Within r2SCAN+rVV10, ThIBr3 (C2/m) is found to have an EFG tensor eigenvalue Vzz for Th of 11.2 ×10²¹ V/m², an asymmetry parameter of the electric field gradient at Th of 0.50, a magnitude of e²qQ/h at the Th site of 843 MHz, a highest pure quadrupole resonance frequency of thorium of 242 MHz, an EFG tensor eigenvalue Vzz for I of -19.8 ×10²¹ V/m² and an asymmetry parameter of the electric field gradient at I of 0.47.